First-principles data

## HgLiMg₂ (Fm3̄m, No. 225)
vdW-DF-C09 results
conventional cell volume (Z = 4): 294.1 Å³

## N₂Nb₃ (Immm, No. 71)
rev-vdW-DF2 results
conventional cell volume (Z = 2): 123.4 Å³
volume per atom: 12.34 Å³

## rock-salt NTi
LAK results
conventional cell volume (Z = 4): 78.31 Å³

## Mg2RhAl3 (R-3m)
r²SCAN results
conventional cell volume (hexagonal axes, 18 atoms): 299.5 Å³

## CaGe2Bi2 (P21/m)
r²SCAN results
conventional cell volume (Z = 2): 288.9 Å³

## La₂O₉V₂ (C2/m, No. 12)
PBE results
conventional cell volume: 354.5 Å³
number of atoms in the cell: 26
volume per atom: 13.64 Å³

## Al₅CuSe₈ (F4̄3m, No. 216)
HSEsol results
conventional cell volume: 1143 Å³
number of formula units Z: 4
volume per atom: 20.41 Å³

## BMg₂N₃Zn (I4/mmm, No. 139)
PET-OMAD-S (machine-learned potential) results
conventional cell volume (28 atoms): 293.2 Å³
volume per atom: 10.47 Å³